Computed values

According to MACE-MPA-0 (machine-learned potential), WMoN2 in P63/mmc has a cell volume of 79.35 Å³ and a number of atoms in the cell of 8.